Compound, Space group, Theory, Remark, Result
W₃Se₅S, "C2/m, #12", r2SCAN+rVV10, -, unit cell volume (36 atoms) 729.7 Å³; volume per atom 20.27 Å³
Ni₂Cu₃Al₃, "C2/m, #12", PET-OMat-S (machine-learned potential), -, unit cell volume (16 atoms) 201.3 Å³
La₂Ni₂SnSiAs₂, "P4mm, #99", DFT-PBEsol, -, unit cell volume 166.5 Å³; number of formula units Z 1
InAlO₃, "Cmc2₁, #36", SevenNet-0+D3(BJ) (machine-learned potential), -, unit cell volume 246.7 Å³; number of atoms in the cell 20
zinc-blende AlAs, "F-43m, #216", MACE-MPA-0 (machine-learned potential), -, unit cell volume (8 atoms) 187.0 Å³; volume per atom 23.37 Å³
NaSiC₂, "F-43m, #216", DFT-r2SCAN, -, unit cell volume 969.0 Å³; number of atoms in the cell 64
Tl₂Mn₂SbSe₆, "C2/m, #12", r2SCAN+rVV10, -, unit cell volume 564.3 Å³; number of atoms in the cell 22
melilite-type Sr₂MgSi₂O₇, -, DFT-PBEsol, -, unit cell volume 329.5 Å³; number of atoms in the cell 24
CaCr₂P₂, "I4/mmm, #139", DFT-r2SCAN, -, unit cell volume (Z = 2) 173.1 Å³; volume per atom 17.31 Å³
In₂SbAlP₃As, "Pm, #6", DFT-HSE06, -, unit cell volume 202.0 Å³; number of formula units Z 1
Ga₄P₃Sb, "P-43m, #215", MACE-MPA-0 (machine-learned potential), -, unit cell volume 183.0 Å³; number of formula units Z 1; volume per atom 22.88 Å³
Ti₃Si, "Pm-3n, #223", DFT-r2SCAN, -, unit cell volume (8 atoms) 124.6 Å³
TaRu₂, "I4/mmm, #139", DFT-PBEsol, -, unit cell volume (Z = 2) 89.09 Å³; volume per atom 14.85 Å³
AlGaO₂, "Cc, #9", r2SCAN+D3(BJ)-ATM, -, unit cell volume 238.2 Å³; number of formula units Z 4
Pd₃Al₂, "P6₃/mmc, #194", DFT-r2SCAN, -, unit cell volume 323.8 Å³; number of atoms in the cell 20; volume per atom 16.19 Å³
Zr₂VC₂N, "P-3m1, #164", PET-OMAD-S (machine-learned potential), -, unit cell volume 66.13 Å³; number of atoms in the cell 6; volume per atom 11.02 Å³
Pb₄CdTe₅, "C2/m, #12", DFT-r2SCAN, -, unit cell volume 668.6 Å³; number of formula units Z 2; volume per atom 33.43 Å³
Sb₂B₃N₅, "I-4m2, #119", MACE-MPA-0 (machine-learned potential), -, unit cell volume 194.1 Å³; number of formula units Z 2
Sn₂WO₄, "P2₁/c, #14", r2SCAN+rVV10, -, unit cell volume 864.1 Å³; number of formula units Z 8; volume per atom 15.43 Å³
B2 RuAl, "Pm-3m, #221", DFT-PBE, -, unit cell volume 27.10 Å³; number of atoms in the cell 2; volume per atom 13.55 Å³
Ca₁₂Mg₇, "Im-3, #204", DFT-r2SCAN, -, unit cell volume 1358 Å³; number of formula units Z 2
CdCl2-type CoCl₂, -, revPBE, it relaxed far from the starting structure, "unit cell volume (hexagonal axes, Z = 3) 266.7 Å³; volume per atom 29.63 Å³"
Mg₆CdHgZn₄O₁₂, "P1, #1", SevenNet-l3i5+D3(BJ) (machine-learned potential), -, unit cell volume 307.6 Å³; number of formula units Z 1
MoPd5, Cmmm, DFT-r2SCAN, -, unit cell volume 178.7 Å³; number of atoms in the cell 12